When tetragonal Hf2Ta2Pd intermetallic (space group I4/mmm, No. 139) is calculated with DFT (r2SCAN), the reflectivity at 450 nm is 55 %, the reflectivity at 550 nm is 57 %, the reflectivity at 633 nm is 55 % and the reflectivity at 650 nm is 55 %.
When tetragonal strontium zinc aluminum silicide (Sr2Zn4AlSi3) (space group P-4m2, No. 115) is calculated with DFT (r2SCAN), the reflectivity at 450 nm is 56 %, the reflectivity at 550 nm is 50 %, the reflectivity at 633 nm is 46 % and the reflectivity at 650 nm is 44 %.
We ran DFT (r2SCAN) on monoclinic Ce2YRu2 intermetallic (space group C2/c, No. 15) and found that its reflectivity at 450 nm is 53 %, its reflectivity at 550 nm is 53 %, its reflectivity at 633 nm is 52 % and its reflectivity at 650 nm is 53 %.
We ran DFT (r2SCAN) on hexagonal ZrCuAu intermetallic (space group P-6m2, No. 187) and found that its reflectivity at 450 nm is 56 %, its reflectivity at 550 nm is 60 %, its reflectivity at 633 nm is 58 % and its reflectivity at 650 nm is 59 %.
We ran DFT (r2SCAN) on hexagonal La2Ag6Ga3 intermetallic (space group P-62m, No. 189) and found that its reflectivity at 450 nm is 55 %, its reflectivity at 550 nm is 60 %, its reflectivity at 633 nm is 69 % and its reflectivity at 650 nm is 69 %.
When hexagonal WRh3 intermetallic (space group P6_3/mmc, No. 194) is calculated with DFT (r2SCAN), the reflectivity at 450 nm is 68 %, the reflectivity at 550 nm is 63 %, the reflectivity at 633 nm is 63 % and the reflectivity at 650 nm is 63 %.
We ran DFT (r2SCAN) on hexagonal SrCuAg intermetallic (space group P-6m2, No. 187) and found that its reflectivity at 450 nm is 52 %, its reflectivity at 550 nm is 62 %, its reflectivity at 633 nm is 57 % and its reflectivity at 650 nm is 57 %.
When V2W2Cr (space group C2/m) is calculated with DFT (r2SCAN), the reflectivity at 450 nm is 57 %, the reflectivity at 550 nm is 59 %, the reflectivity at 633 nm is 59 % and the reflectivity at 650 nm is 59 %.
When orthorhombic Sc7As2Te2 (space group Imm2, No. 44) is calculated with DFT (r2SCAN), the reflectivity at 450 nm is 33 %, the reflectivity at 550 nm is 36 %, the reflectivity at 633 nm is 39 % and the reflectivity at 650 nm is 39 %.
We ran DFT (r2SCAN) on orthorhombic BaSrCuGe2Si (space group Fmmm, No. 69) and found that its reflectivity at 450 nm is 39 %, its reflectivity at 550 nm is 44 %, its reflectivity at 633 nm is 42 % and its reflectivity at 650 nm is 42 %.
We ran DFT (r2SCAN) on tetragonal CaSc3Ru2 intermetallic (space group P4/mmm, No. 123) and found that its reflectivity at 450 nm is 39 %, its reflectivity at 550 nm is 47 %, its reflectivity at 633 nm is 51 % and its reflectivity at 650 nm is 53 %.
When tetragonal Ta5RuRh4 intermetallic (space group P4/mmm, No. 123) is calculated with DFT (r2SCAN), the reflectivity at 450 nm is 56 %, the reflectivity at 550 nm is 56 %, the reflectivity at 633 nm is 53 % and the reflectivity at 650 nm is 52 %.
When tetragonal strontium magnesium gold germanide (SrMgAuGe2) (space group I-4m2, No. 119) is calculated with DFT (r2SCAN), the reflectivity at 450 nm is 45 %, the reflectivity at 550 nm is 44 %, the reflectivity at 633 nm is 42 % and the reflectivity at 650 nm is 43 %.
We ran r²SCAN+rVV10 on monoclinic yttrium hafnium antimonide (Y5HfSb6) (space group C2/m, No. 12) and found that its reflectivity at 450 nm is 40 %, its reflectivity at 550 nm is 42 %, its reflectivity at 633 nm is 42 % and its reflectivity at 650 nm is 41 %.
We ran DFT (r2SCAN) on cubic Ti2FeRu intermetallic (space group Fm-3m, No. 225) and found that its reflectivity at 450 nm is 62 %, its reflectivity at 550 nm is 60 %, its reflectivity at 633 nm is 60 % and its reflectivity at 650 nm is 60 %.
We ran r²SCAN+rVV10 on rhombohedral yttrium magnesium telluride (Y2MgTe3) (space group R-3c, No. 167) and found that its reflectivity at 450 nm is 24 %, its reflectivity at 550 nm is 14 %, its reflectivity at 633 nm is 28 % and its reflectivity at 650 nm is 30 %.